Simulation summary

crystal  space group  theory  remark  net magnetization [μB/atom]
tetragonal MnFe2Rh  I4/mmm, no. 139  PBEsol  doubtful: the run may have ended in a false, metastable or unconverged electronic or spin state  0.00
monoclinic Cu3GeTa2NbO11  C2/c, no. 15  r2SCAN  -  0.00